Simulation summary

Crystal  Symmetry  Theory  Mean ε$_∞$
BaTaO$_2$N  P4/mmm  DFT-r2SCAN  8.12
In4As3P  Pmm2  r2SCAN+rVV10 and r2SCAN  12.07
CdIn2GeN4  I-42m  DFT-r2SCAN  7.73